Computed values

Within r²SCAN, Cu$_{8}$Zn$_{2}$Si [C2/m, no. 12] is found to have an E above hull of 14 meV/atom, an energy of cohesion of 3.59 eV/atom, a density of states at the Fermi level of 0.26 per eV per atom, an unrenormalized Sommerfeld coefficient γ$_{0}$ of 6.8 mJ/(mol K²) and a ρ of 8.50 g cm⁻³.

a-Fe$_{89}$Hf$_{11}$ (at.%) was studied in r²SCAN (remark: a learned potential made the glass; some cells are partly ordered), where its S$_{vib}$ at room temperature equals 3.72 k_B per atom and its zero-point energy per atom equals 35.1 meV/atom.

Hf4InC2Se [P-6m2] was studied in r²SCAN, where its E above hull equals 4 meV/atom, its energy of cohesion equals 6.76 eV/atom, its density of states at the Fermi level equals 0.16 per eV per atom, its unrenormalized Sommerfeld coefficient γ$_{0}$ equals 2.96 mJ/(mol K²), its ρ equals 11.56 g cm⁻³ and its DFT+SOC formation energy equals -1.059 eV/atom.

Within PBEsol+DMFT, FeCo$_{3}$Ga$_{4}$ [P4/mmm, no. 123] is found to have a Sommerfeld parameter γ of 41.192 mJ/(mol K²).

Within r²SCAN, SrPtAl4 [Cmcm] is found to have an E above hull of 84 meV/atom, an energy of cohesion of 4.26 eV/atom, a density of states at the Fermi level of 0.28 per eV per atom, an unrenormalized Sommerfeld coefficient γ$_{0}$ of 3.96 mJ/(mol K²), a ρ of 5.45 g cm⁻³ and a DFT+SOC formation energy of -0.617 eV/atom.

Within r²SCAN, Mg$_{16}$IrAl$_{12}$ [R3m, no. 160] is found to have an E above hull of 53 meV/atom, an energy of cohesion of 2.74 eV/atom, a density of states at the Fermi level of 0.32 per eV per atom, an unrenormalized Sommerfeld coefficient γ$_{0}$ of 22.0 mJ/(mol K²), a ρ of 2.70 g cm⁻³ and a DFT+SOC formation energy of -0.061 eV/atom.

V2MoSe4Te2 [P-6m2] was studied in PBEsol+DMFT, where its Sommerfeld parameter γ equals 35.775 mJ/(mol K²).

SrRuP [P4/nmm, no. 129] (under biaxial strain of -2.4% in the (001) plane) was studied in PBEsol+DMFT, where its Sommerfeld parameter γ equals 4.068 mJ/(mol K²).

Rb$_{6}$AgCl$_{8}$ [R-3, no. 148] was studied in r2SCAN+rVV10, where its E above hull equals 69 meV/atom, its energy of cohesion equals 3.15 eV/atom, its density of states at the Fermi level equals 0.74 per eV per atom, its unrenormalized Sommerfeld coefficient γ$_{0}$ equals 26.2 mJ/(mol K²) and its ρ equals 3.18 g cm⁻³.

Ba$_{3}$CoC$_{4}$ [C2/m, no. 12] was studied in r²SCAN, where its E above hull equals 42 meV/atom, its energy of cohesion equals 5.23 eV/atom, its density of states at the Fermi level equals 0.34 per eV per atom, its unrenormalized Sommerfeld coefficient γ$_{0}$ equals 6.48 mJ/(mol K²) and its ρ equals 5.09 g cm⁻³.

Within r²SCAN, CaRuIrSi$_{2}$ [I-4m2, no. 119] is found to have an E above hull of 0.0 meV/atom, an energy of cohesion of 5.90 eV/atom, a density of states at the Fermi level of 0.49 per eV per atom, an unrenormalized Sommerfeld coefficient γ$_{0}$ of 5.75 mJ/(mol K²), a ρ of 7.71 g cm⁻³ and a DFT+SOC formation energy of -0.918 eV/atom.

amorphous Ge27Te38Se35 was studied in r2SCAN+rVV10 (remark: a learned potential made the glass), where its S$_{vib}$ at room temperature equals 5.30 k_B per atom and its zero-point energy per atom equals 23.9 meV/atom.

La4ZnTe3 [Pm-3m] (element: Zn) was studied in r2SCAN+rVV10, harmonic, where its first phonon band gap edge ratio from r2SCAN (upper/lower, 1 when there is no gap) equals 1, its r2SCAN ZPE equals 18.9 meV/atom, its r2SCAN vibrational entropy at 298 K equals 359.2 J/(mol K), its zinc phonon band centre ω$_{av}$ (r2SCAN) equals 102 cm-1, its zinc mean force constant ⟨F⟩ calculated with r2SCAN equals 41 N/m and its square root of the one-axis MSD of zinc atoms at 0 K from vdW-corrected r²SCAN equals 0.0521 Å.

Within r²SCAN, NiPtGe$_{2}$ [P2$_{1}$/m, no. 11] is found to have an E above hull of 0.0 meV/atom, an energy of cohesion of 4.90 eV/atom, a density of states at the Fermi level of 0.38 per eV per atom, an unrenormalized Sommerfeld coefficient γ$_{0}$ of 3.56 mJ/(mol K²), a ρ of 11.11 g cm⁻³ and a DFT+SOC formation energy of -0.364 eV/atom.

Within r²SCAN, BaCa$_{2}$P$_{2}$ [P-3m1, no. 164] is found to have a standard entropy at 298.15 K of 169.15 J/(mol K).

LaAcCu$_{2}$Ge$_{2}$ [P-3m1, no. 164] was studied in r²SCAN, where its E above hull equals 1 meV/atom, its energy of cohesion equals 4.54 eV/atom, its density of states at the Fermi level equals 0.21 per eV per atom, its unrenormalized Sommerfeld coefficient γ$_{0}$ equals 2.94 mJ/(mol K²), its ρ equals 7.69 g cm⁻³ and its DFT+SOC formation energy equals -0.712 eV/atom.